Calculated properties

CsRbMg₂Cl₆ (#225) by DFT-LDA -> shear modulus (Hill average) 24.32 GPa, Young's modulus (Hill average) 60.93 GPa, highest zone-centre vibration of the computed cell 297.9 cm⁻¹, energy of mixing from RbMgCl3 and CsMgCl3 in the Pm-3m structure 1.052 meV/atom, Poisson's ratio (Hill average) 0.253, longitudinal speed of sound in a polycrystal 4.682 km/s
ordered ZnTe₀.₅Se₀.₅ (#122) by Stillinger-Weber (force field) -> shear modulus (Hill average) 31.96 GPa, Young's modulus (Hill average) 83.89 GPa, elastic constant C11 106.3 GPa, elastic constant C12 56.56 GPa, elastic constant C13 59.04 GPa, elastic constant C33 109.2 GPa
Cd₆Te₄SSe (#8) by Stillinger-Weber (force field) -> shear modulus (Hill average) 23.83 GPa, Young's modulus (Hill average) 61.10 GPa, highest zone-centre vibration of the computed cell 338.6 cm⁻¹, energy of mixing from Cd6S5Se and Cd6Te5Se in the P31m structure 7.198 meV/atom, Poisson's ratio (Hill average) 0.282, longitudinal speed of sound in a polycrystal 3.694 km/s
Ba₂MoZnN (#123) by SevenNet-l3i5 (machine-learned potential) -> shear modulus (Hill average) 23.00 GPa, Young's modulus (Hill average) 60.64 GPa, elastic constant C11 83.48 GPa, elastic constant C12 21.46 GPa, elastic constant C13 25.16 GPa, elastic constant C33 246.3 GPa
ScTi₂TaO₈ (#119) by DFT (PBEsol) -> shear modulus (Hill average) 35.75 GPa, Young's modulus (Hill average) 101.3 GPa, elastic constant C11 290.9 GPa, elastic constant C12 167.0 GPa, elastic constant C13 137.8 GPa
ordered NaSe₀.₂₅S₀.₇₅ (#156) by PET-OMat-S (machine-learned potential) -> shear modulus (Hill average) 13.00 GPa, Young's modulus (Hill average) 33.07 GPa, highest zone-centre vibration of the computed cell 427.8 cm⁻¹, energy of mixing from NaSe and NaS in the P63/mmc structure 7.311 meV/atom, Poisson's ratio (Hill average) 0.272, longitudinal speed of sound in a polycrystal 4.192 km/s
CoPdSi (#129) by MACE-MPA-0 (machine-learned potential) -> shear modulus (Hill average) 56.90 GPa, Young's modulus (Hill average) 153.0 GPa, elastic constant C11 257.3 GPa, elastic constant C12 148.6 GPa, elastic constant C13 105.6 GPa, elastic constant C33 247.0 GPa
InB₄NP₄ (#160) by MACE-MPA-0 (machine-learned potential) -> shear modulus (Hill average) 31.21 GPa, Young's modulus (Hill average) 81.67 GPa, elastic constant C11 214.8 GPa, elastic constant C12 102.5 GPa, elastic constant C13 15.75 GPa, elastic constant C33 72.52 GPa
Ca2Mg4Se3S3 (P2/m), 1 + 1 superlattice by PET-OMat-S+D3(BJ) (machine-learned potential) -> shear modulus (Hill average) 45.98 GPa, Young's modulus (Hill average) 112.0 GPa, Poisson's ratio (Hill average) 0.218, longitudinal speed of sound in a polycrystal 6.045 km/s, transverse speed of sound in a polycrystal 3.630 km/s, elastic Debye temperature 438.6 K
CaCd₂Sb₂ (#164) by PET-OMAD-S (machine-learned potential) -> shear modulus (Hill average) 18.27 GPa, Young's modulus (Hill average) 48.11 GPa, elastic constant C11 82.18 GPa, elastic constant C12 35.02 GPa, elastic constant C13 24.12 GPa, elastic constant C33 66.64 GPa
LaRu2Si2N (I4/mmm) by PET-OMat-S (machine-learned potential) -> shear modulus (Hill average) 55.35 GPa, Young's modulus (Hill average) 149.4 GPa, elastic constant C11 220.1 GPa, elastic constant C12 110.1 GPa, elastic constant C13 148.4 GPa, elastic constant C33 256.3 GPa
La2FeSn (Pnma) by MACE-MPA-0 (machine-learned potential) (remark: doubtful: it relaxed to a cell whose proportions differ from the given one's by over 8%) -> shear modulus (Hill average) 20.14 GPa, Young's modulus (Hill average) 51.95 GPa, Poisson's ratio (Hill average) 0.290, longitudinal speed of sound in a polycrystal 3.213 km/s, transverse speed of sound in a polycrystal 1.747 km/s, elastic Debye temperature 190.1 K